{"formula": "Th5CdGe4", "sg": "#160", "xc": "r2SCAN+rVV10", "remark": "the magnetic order is undecided", "total spin moment [μB/formula unit]": 0.47}
{"formula": "HgSn2S5", "sg": "#11", "xc": "r2SCAN+rVV10", "total spin moment [μB/formula unit]": 0.00}